Calculated properties

## Ag₃Cu [R3̄m, #166]
r2SCAN results
unit cell volume (hexagonal axes): 382.5 Å³
number of atoms in the cell: 24
volume per atom: 15.94 Å³